Simulation summary

Crystal & Space group & Method & Result \\
\hline
hafnium silver fluoride HfAgF$_6$ & Fm-3m, no. 225 & r2SCAN & unit cell volume (Z = 4) 585.5 Å³ \\
scandium gallium aluminum nitride ScGa$_4$AlN$_6$ & P3m1, no. 156 & PBE & unit cell volume 144.7 Å³; number of formula units Z 1 \\
NbSe2Br2 & P-1 & r²SCAN+D3(BJ)-ATM & unit cell volume 263.8 Å³; number of formula units Z 2 \\
indium tungsten nitride In$_{34}$WN$_{36}$ & P3, no. 143 & r2SCAN & conventional cell volume 1119 Å³; number of atoms in the cell 71 \\
intermetallic Zr$_2$Ga & I4/mcm, no. 140 & LDA & volume of the unit cell (Z = 4) 229.9 Å³; volume per atom 19.16 Å³ \\
manganese cobalt germanide MnCo$_2$Ge & Cmmm, no. 65 & PBEsol & unit cell volume 91.74 Å³; number of atoms in the cell 8 \\
ordered Hf$_{0.2}$Ti$_{0.8}$N & Immm, no. 71 & PET-OMat-S (machine-learned potential) & unit cell volume (20 atoms) 201.8 Å³ \\
magnesium mercury oxide Mg$_2$HgO$_3$ & R-3m, no. 166 & r²SCAN+rVV10 & conventional cell volume (hexagonal axes) 209.9 Å³; number of atoms in the cell 18; volume per atom 11.66 Å³ \\
TaGe & P63/mmc & PET-OMAD-S (machine-learned potential) & unit cell volume (4 atoms) 85.29 Å³ \\
wurtzite aluminium phosphide & - & PBEsol & volume of the unit cell 81.87 Å³; number of atoms in the cell 4 \\
Li4NH & I41/a & r2SCAN & unit cell volume 229.4 Å³; number of atoms in the cell 24 \\
Co1 Ni1 Ru2 Si4 Sr4 & Fmm2, no. 42 & r2SCAN & unit-cell volume 1159 Å³; number of formula units Z 4 \\